Compound, Space group, Method, Unit cell volume [Å³], Number of atoms in the cell
SrCuAl2Si, C2, PET-OMat-S (machine-learned potential), 195.6, 10